{"compound": "BaZn2(PO4)2", "space_group": "P2_1/c", "system": "at T = 300 K", "method": "r2SCAN meta-GGA", "median v_g (heat carriers) [km s⁻¹]": 2.2}